{"formula": "PbBrI", "sg": "R3̄m", "case": "+1% biaxial strain in the (0001) plane", "xc": "LDA", "lowest optical phonon at the zone centre (negative if imaginary) [cm⁻¹]": 18.69}
{"formula": "C54 titanium digermanide", "sg": "Fddd", "xc": "r2SCAN", "lowest optical phonon at the zone centre (negative if imaginary) [cm⁻¹]": 96.72}
{"formula": "Hf₂ZrS₂Se₄", "sg": "C2/m", "xc": "r²SCAN+D3(BJ)", "lowest optical phonon at the zone centre (negative if imaginary) [cm⁻¹]": 55.55}
{"formula": "Ga2Al2PAs3", "sg": "R3m", "case": "on the lattice of In2Al2PAs3", "xc": "r2SCAN", "lowest optical phonon at the zone centre (negative if imaginary) [cm⁻¹]": 60.16}